{"formula": "Ga₃IrY₃", "sg": "C2/m", "xc": "r2SCAN meta-GGA", "elastic constant (C46) [GPa]": 1.9}
{"formula": "O₁₁Si₄V₂", "sg": "P1̄", "xc": "r²SCAN+U", "elastic constant (C44) [GPa]": 42.0, "elastic constant (C55) [GPa]": 41.2, "elastic constant (C66) [GPa]": 53.5, "elastic constant (C14) [GPa]": -20.7, "elastic constant (C15) [GPa]": -7.2, "elastic constant (C16) [GPa]": 11.3}
{"formula": "AgCu₂Sc₃", "sg": "P4/mmm", "xc": "r2SCAN meta-GGA", "elastic constant (C11) [GPa]": 136, "elastic constant (C12) [GPa]": 69.6, "elastic constant (C13) [GPa]": 74.2, "elastic constant (C33) [GPa]": 132, "elastic constant (C44) [GPa]": 51.4, "elastic constant (C66) [GPa]": 45.1}
{"formula": "ordered W₀.₅Mo₀.₅Rh₂", "sg": "C2/m", "xc": "r2SCAN meta-GGA", "elastic constant (C46) [GPa]": 6.4}